{"compound": "orthorhombic AlAs₂RbZn", "space_group": "Cmme, No. 67", "method": "r2SCAN+rVV10 shifted to the HSE06 gap", "RI (long-wavelength limit)": 2.72, "high-frequency dielectric constant ε_∞": 7.40, "real refractive index (589 nm)": 3.09, "long-wavelength birefringence": 0.243, "double refraction for 589 nm light": 0.396, "absorption threshold for vertical transitions at α = 1 μm⁻¹ [eV]": 2.38}
{"compound": "perovskite thallium manganese fluoride", "method": "r2SCAN+U shifted to the HSE06 gap", "RI (long-wavelength limit)": 1.77, "high-frequency dielectric constant ε_∞": 3.13, "real refractive index (589 nm)": 1.80, "Abbe number V_d": 36, "absorption threshold for vertical transitions at α = 1 μm⁻¹ [eV]": 4.90, "calculated optical absorption onset relative to E_g [eV]": 0.51}
{"compound": "Sr2LuFeO6", "space_group": "Fm-3m", "method": "r2SCAN+U shifted to the HSE06 gap", "RI (long-wavelength limit)": 2.48, "high-frequency dielectric constant ε_∞": 6.13, "real refractive index (589 nm)": 2.79, "absorption threshold for vertical transitions at α = 1 μm⁻¹ [eV]": 2.73, "calculated optical absorption onset relative to E_g [eV]": 0.20, "absorption threshold for vertical transitions at α = 10 μm⁻¹ [eV]": 2.86}
{"compound": "Cs2PaSeI5", "space_group": "I4mm", "method": "r2SCAN shifted to the HSE06 gap + spin-orbit coupling", "RI (long-wavelength limit)": 2.04, "high-frequency dielectric constant ε_∞": 4.18, "real refractive index (589 nm)": 2.17, "long-wavelength birefringence": 0.058, "double refraction for 589 nm light": 0.072, "absorption threshold for vertical transitions at α = 1 μm⁻¹ [eV]": 2.52}
{"compound": "orthorhombic La₂OSe₂", "space_group": "Cmc2₁, No. 36", "method": "r2SCAN+rVV10 shifted to the HSE06 gap", "RI (long-wavelength limit)": 2.47, "high-frequency dielectric constant ε_∞": 6.11, "real refractive index (589 nm)": 2.63, "long-wavelength birefringence": 0.041, "double refraction for 589 nm light": 0.035, "Abbe number V_d": 11}
{"compound": "C16H17NO2S", "space_group": "P21", "method": "r2SCAN+rVV10 shifted to the HSE06 gap", "RI (long-wavelength limit)": 1.74, "high-frequency dielectric constant ε_∞": 3.02, "real refractive index (589 nm)": 1.78, "long-wavelength birefringence": 0.217, "double refraction for 589 nm light": 0.245, "Abbe number V_d": 27}
{"compound": "Hf3Pt4Bi2Sb2", "space_group": "I-42m", "method": "r2SCAN shifted to the HSE06 gap", "RI (long-wavelength limit)": 4.08, "high-frequency dielectric constant ε_∞": 16.7, "real refractive index (589 nm)": 4.99, "long-wavelength birefringence": 0.039, "double refraction for 589 nm light": 0.291, "absorption threshold for vertical transitions at α = 1 μm⁻¹ [eV]": 1.35}
{"compound": "tetragonal AgCl₄Fr₂", "space_group": "P4/mmm, No. 123", "method": "r2SCAN+rVV10 shifted to the HSE06 gap", "RI (long-wavelength limit)": 1.76, "high-frequency dielectric constant ε_∞": 3.09, "real refractive index (589 nm)": 1.67, "long-wavelength birefringence": 0.251, "double refraction for 589 nm light": 0.095, "absorption threshold for vertical transitions at α = 1 μm⁻¹ [eV]": 1.73}
{"compound": "CPO2NF2", "space_group": "I-4", "method": "r2SCAN+rVV10 shifted to the HSE06 gap", "RI (long-wavelength limit)": 1.53, "high-frequency dielectric constant ε_∞": 2.33, "real refractive index (589 nm)": 1.54, "long-wavelength birefringence": 0.183, "double refraction for 589 nm light": 0.193, "Abbe number V_d": 60}
{"compound": "trigonal Ba₃IrMgO₉Ru", "space_group": "P3̄m1, No. 164", "method": "r2SCAN shifted to the HSE06 gap", "RI (long-wavelength limit)": 2.84, "high-frequency dielectric constant ε_∞": 8.09, "real refractive index (589 nm)": 1.68, "long-wavelength birefringence": 0.935, "double refraction for 589 nm light": 1.577, "absorption threshold for vertical transitions at α = 1 μm⁻¹ [eV]": 1.44}
{"compound": "NaAgCl2", "space_group": "R-3m", "method": "r2SCAN shifted to the HSE06 gap", "RI (long-wavelength limit)": 1.79, "high-frequency dielectric constant ε_∞": 3.21, "real refractive index (589 nm)": 1.82, "long-wavelength birefringence": 0.008, "double refraction for 589 nm light": 0.009, "Abbe number V_d": 39}
{"compound": "NaSr4B3N6", "space_group": "Im-3m", "method": "r2SCAN shifted to the HSE06 gap", "RI (long-wavelength limit)": 1.96, "high-frequency dielectric constant ε_∞": 3.84, "real refractive index (589 nm)": 2.01, "Abbe number V_d": 25, "absorption threshold for vertical transitions at α = 1 μm⁻¹ [eV]": 4.49, "calculated optical absorption onset relative to E_g [eV]": 1.38}